First-principles data

* tetragonal Sr3CaMg4 (P4/mmm): r²SCAN cell volume V 284.3 Å³, number of formula units Z 1, volume per atom 35.54 Å³